Simulation summary

* SmRhZn [Pnma]: r²SCAN superconducting gap without 4f moments 0.030 meV, London penetration depth without 4f moments 60 nm, coherence length without 4f moments 2400 nm, Sommerfeld coefficient with phonon enhancement 4.6 mJ/(K² mol of formula units), states of both spins at Fermi level 0.46 per eV per atom, plasma energy 3.9 eV
* TbRuSi [Pnma]: r²SCAN superconducting gap without 4f moments 0.33 meV, gap spread without 4f moments 27 %, London penetration depth without 4f moments 85 nm, coherence length without 4f moments 110 nm, Sommerfeld coefficient with phonon enhancement 8.8 mJ/(K² mol of formula units), states of both spins at Fermi level 0.80 per eV per atom